DFT results

With r2SCAN meta-GGA, we obtain for ordered CuAl$_{0.5}$Ga$_{1.5}$O$_{4}$ (space group R$\bar{3}$m) a mean density of states in a window of roughly ±0.4 eV centred on E$_{F}$ of 0.260 states/eV per atom, a spin polarization near the Fermi level of -90.10 % and a maximum spin magnetic moment on a single atom of 0.694 μ_B.
With r2SCAN meta-GGA, we obtain for B3 Nb1 Ta1 (space group Cmcm) a resistivity–mean free path product along the worst axis of 14.2 ×10⁻¹⁶ Ω m².
Calculations on C$_{19}$H$_{12}$CoN$_{4}$O$_{4}$ (space group Cc) with r2SCAN+rVV10 yield a rigidity modulus of 8.2 GPa, a Young's modulus (Y) of 21.6 GPa, a transverse contraction ratio of 0.32, a ρ of 1.75 g/cm³, an inverse volume compressibility of 15.2 GPa and a universal anisotropy index (5G_V/G$_{R}$ + K$_{V}$/K$_{R}$ − 6) of 13.
With r2SCAN meta-GGA, we obtain for YZn11Si (space group C2/m) a ΔE$_{f}$ of -0.1 eV/atom.
Calculations on Fe15 Mn1 (space group Pm$\bar{3}$m) with r2SCAN meta-GGA yield a magnetic moment at the Mn site of -3.43 μ_B.
Calculations on Al1 Mn1 Sr2 Te5 (space group Cmc2$_{1}$) with r2SCAN+rVV10 yield an elastic modulus c$_{44}$ of 9.6 GPa, an elastic modulus c$_{55}$ of 21.9 GPa and an elastic modulus c$_{66}$ of 16.8 GPa.
With r2SCAN with spin–orbit coupling, we obtain for electrons in HgTeO3 (space group P-1) a S (300 K, doping 1e+18 cm⁻³) of -563 uV/K, a S (300 K, doping 1e+19 cm⁻³) of -367 uV/K, a S (300 K, doping 1e+20 cm⁻³) of -185 uV/K and a S (300 K, doping 1e+21 cm⁻³) of -56 uV/K.
With r2SCAN meta-GGA, we obtain for the Al-N pair ($\mathrm{Al_{Mg}}$–$\mathrm{N_{O}}$) in B1 MgO (remark: Al_Mg–N_O(+4) may not be converged) an ε(+2/+4) − E$_{v}$ of -0.96 eV.
With r2SCAN+D3(BJ), we obtain for Br1 In1 Se1 (space group P3m1) an average volume per atom of 28 Å³ per atom.
Calculations on Cl4 Cs2 F2 U1 (space group P$\bar{1}$) with r2SCAN+U yield a magnetization of 0.085 T.
With r2SCAN meta-GGA, we obtain for Co2 Se4 Zn1 (space group Fd$\bar{3}$m) an electric field gradient asymmetry η at the selenium nucleus of 0.00.
Experiment gives unstrained Pd (Fm-3m) a resistivity of 10.8 μΩ cm (293 K) and a resistivity of 10.8 μΩ cm (bulk value). With r2SCAN meta-GGA, we obtain for Pd (space group Fm$\bar{3}$m) (+1.5% biaxial strain in the (111) plane, other dimensions held) a phonon-limited basal-plane resistivity at 300 K of 11.06 uOhm cm, a phonon resistivity ρ$_{ph}$ parallel to c at T = 300 K of 10.66 uOhm cm, an EPC constant λ of 0.420 and an electron MFP at 300 K of 7.037 nm.
Calculations on Cu1 In1 S2 (space group R3m) with r2SCAN meta-GGA yield an imaginary part of the interband dielectric function at 3 eV of 4.2 and an imaginary part of the interband dielectric function at 5 eV of 6.5.
With r2SCAN shifted to the HSE06 gap, we obtain for As6 Ba2 O11 (space group P$\bar{1}$) a long-wavelength index of refraction of 1.91, a high-frequency dielectric constant of 3.65, a refractive index n (λ = 589 nm) of 1.96, a Δn(λ → ∞) of 0.086, a Δn(589 nm) of 0.096 and an Abbe number of 29.
With r2SCAN with spin–orbit coupling, we obtain for free holes in beta-KSiH$_{3}$ (space group Pnma) a S (600 K, doping 1e+18 cm⁻³) of 721 uV/K, a S (600 K, doping 1e+19 cm⁻³) of 523 uV/K, a S (600 K, doping 1e+20 cm⁻³) of 324 uV/K and a S (600 K, doping 1e+21 cm⁻³) of 125 uV/K.
Calculations on Ca1 K1 Rb1 Se4 Zn2 (space group Cm) with r2SCAN meta-GGA (remark: without LO-TO splitting) yield a top zone-centre optical mode of 249 1/cm.
Calculations on H1 I1 Te1 Zr1 (space group R3m) with BEEF-vdW yield a lowest zone-center optical phonon frequency (negative if imaginary) of 86.08 1/cm.
Calculations on Ga1 N1 O2 Zn2 (space group Cmc2$_{1}$) with r2SCAN+rVV10 yield an average volume per atom of 12 Å³ per atom.
Calculations on Cr1 Ga1 Rh2 (space group P4/mmm) with r2SCAN meta-GGA yield a lightness in the CIE L*a*b* color space of 78, an a* of -1, a b* (CIELAB color) of 4 and a CIELAB chroma C* of 4.
With r2SCAN meta-GGA, we obtain for Ba1 In1 Pd2 Sn1 (space group P4/nmm) a magnitude of the In quadrupole coupling constant of 83.6 MHz, a highest-frequency In NQR line of 13.9 MHz, a principal EFG component V$_{zz}$ at the Sn site of -11.2 ×10²¹ V/m² and an electric field gradient asymmetry η at the tin nucleus of 0.00.
With PET-OMAD-S (machine-learned potential), we obtain for Ba3 Ca1 Sr2 (space group Pm) a Voigt–Reuss–Hill shear modulus of 5.00 GPa, an E$_{Hill}$ of 12.81 GPa, a highest Gamma-point phonon wavenumber of the calculated cell of 103.3 1/cm, an enthalpy of mixing ΔH$_{mix}$ from the P$\bar{6}$2m end members Ba$_{5}$Ca and Sr$_{5}$Ca of 4.794 meV per atom, a polycrystalline Poisson's ratio ν (Hill average) of 0.281 and a polycrystalline P-wave velocity of 2.242 km/s.
Calculations on WC-type MoP(10$\bar{1}$0)/monoclinic Sc$_{2}$Si$_{2}$O$_{7}$(110) with r2SCAN+rVV10 yield a d$_{min}$ (film–substrate) of 1.81 angstrom and an interface dipole of 0.80 eV.
With NEVPT2, we obtain for ordered Mg$_{0.5}$Cd$_{0.5}$Se$_{0.5}$S$_{0.5}$ (space group P3m1) a Co²⁺ ⁴T_1(F) absorption band energy of 0.67 eV and an energy of the ⁴T_1(⁴P) absorption band of Co²⁺ of 2.27 eV.
With PET-MAD-S 1.6 (machine-learned potential), we obtain for As1 Ge2 Ti3 Zr3 (space group P$\bar{6}$2m) (remark: without LO-TO splitting) a top zone-centre optical mode of 286 1/cm.
Calculations on Ba2Ru2AsPF2 (space group Imma) (+4.5% shear strain between [100] and [001]) with r2SCAN meta-GGA yield an energy relative to the unstrained structure of 4.881 meV per atom and a shearing stress of 1.736 GPa.
Calculations on Ac2 Co1 O6 Pb1 (space group P2$_{1}$/c) with r2SCAN+U yield a distance to the convex hull of 38 meV per atom, a ρ of 9.38 g/cm³ and a DFT+SOC formation energy of -2.470 eV/atom.
With DD-RSH-CAM, we obtain for a F-on-Se substitution ($\mathrm{F_{Se}}$) in Ca3 S2 Se1 (space group P$\bar{3}$m1) an ε(0/+1) − E$_{v}$ of 3.79 eV and an E$_{c}$ − ε(0/+1) of 0.05 eV.
With HSE06 hybrid DFT, we obtain for a Co-on-Zn substitution ($\mathrm{Co_{Zn}}$) in As2 O8 Zn3 (space group P2$_{1}$/c) (site 2a at 0 0 0) an ε(0/+1) − E$_{v}$ of 1.16 eV and an E$_{c}$ − ε(0/+1) of 3.22 eV.
Calculations on LaAgCuGa3 (space group P-6m2) with r2SCAN meta-GGA yield a bulk resistivity × MFP, c direction of 15.74 10⁻¹⁶ Ω m².
Calculations on the (010) face of Ag1 Cl7 Rb2 (space group C2/m) (10.3 Å film) with r2SCAN+rVV10 yield a calculated direct gap E$_{g}$,dir of 0.844 eV.
Calculations on Ba3 Se7 Zr2 (space group I4/mmm) with r2SCAN+rVV10 yield a principal EFG component V$_{zz}$ at the Zr site of -1.29 ×10²¹ V/m², an electric field gradient asymmetry η at the zirconium nucleus of 0.00, a magnitude of the Zr quadrupole coupling constant of 5.48 MHz and a highest-frequency Zr NQR line of 1.64 MHz.
Calculations on ordered Hf$_{0.75}$Zr$_{0.25}$GeSb (space group I4mm) with DFT (PBEsol) (remark: without LO-TO splitting) yield a top zone-centre optical mode of 224 1/cm.